DFT results

1. tetragonal Sn2HgMgAs4 in I-4, V_Sn defect, 2d site at (0, 0.5, 0.75), at the chemical potential limit giving the lowest defect formation energy: r2SCAN+rVV10 with HSE06 band edges formation energy with the Fermi level at midgap 1.62 eV